First-principles data

orthorhombic hafnium niobium antimonide HfNbSb in Pnma; r2SCAN; magnetic moment: 0.00 μB/formula unit